Simulation summary

Crystal, Space group, Method, Result
monoclinic O6 Sn1 Zr2, #14, r2SCAN+rVV10, cell volume V 422.6 Å³; number of atoms in the cell 36
HgZn7Te8, Pm, RPBE, cell volume V (16 atoms) 520.5 Å³
PbFCl-type BaFBr, -, vdW-DF-C09, cell volume V 148.4 Å³; number of formula units Z 2
hexagonal As4 Bi2 Ca3 Sr3, #189, r²SCAN, cell volume V 379.5 Å³; number of atoms in the cell 12; volume per atom 31.63 Å³
monoclinic Hf2 Ti1 Zr8, #12, r²SCAN, cell volume V 499.8 Å³; number of atoms in the cell 22; volume per atom 22.72 Å³
orthorhombic Al1 Mg1 Sb1 Te1, #31, r2SCAN+rVV10, cell volume V (Z = 4) 498.7 Å³
half-Heusler ScNiBi, #216, PBEsol, cell volume V 234.5 Å³; number of atoms in the cell 12
orthorhombic B1 Ga2 N3, #44, PET-OMat-S (machine-learned potential), cell volume V (12 atoms) 114.9 Å³
orthorhombic Be3 Si3 Ti4, #38, r²SCAN, cell volume V 264.2 Å³; number of formula units Z 2
orthorhombic Mo1 N4 Zn3, #26, PBEsol, cell volume V 196.4 Å³; number of atoms in the cell 16
ScIn2Ga2N5, R3m, HSE06, cell volume V (hexagonal axes) 409.1 Å³; number of atoms in the cell 30
tetragonal Fe1 Ir4 La2 Sn3, #115, HSE06, cell volume V (Z = 1) 209.7 Å³; volume per atom 20.97 Å³
trigonal PtS2 (platinum disulfide), #164, PBE+D3(BJ), cell volume V 51.66 Å³; number of atoms in the cell 3
hexagonal Be3 La2 P4, #187, PBE, cell volume V (9 atoms) 201.5 Å³; volume per atom 22.39 Å³
monoclinic Cd3 S1 Se1 Te2 Zn1, #6, HSE06, cell volume V (8 atoms) 236.4 Å³
Al4PAsSb2, Pm, PBE, cell volume V 207.2 Å³; number of formula units Z 1; volume per atom 25.89 Å³
tetragonal In3 Ru1, #136, r²SCAN, cell volume V (Z = 4) 361.1 Å³
orthorhombic Ga3 In1 Rh4 Zr4, #44, PBEsol, cell volume V (24 atoms) 405.5 Å³
monoclinic Ge3 N8 Si2 Sn1, #6, HSE06, cell volume V 171.8 Å³; number of formula units Z 1
orthorhombic BaZnO2 (barium zincate), #63, r²SCAN, cell volume V (16 atoms) 248.3 Å³
orthorhombic As2 B3 In3 N4, #38, rev-vdW-DF2, cell volume V (24 atoms) 401.0 Å³
SrTiH4, R-3m, optB88-vdW, cell volume V (hexagonal axes) 193.3 Å³; number of formula units Z 3
SrMg4Pd2, P42/mnm, r²SCAN, cell volume V (Z = 2) 306.5 Å³
Y5Ti3N8, R-3m, SevenNet-0 (machine-learned potential), cell volume V (hexagonal axes) 607.0 Å³; number of atoms in the cell 48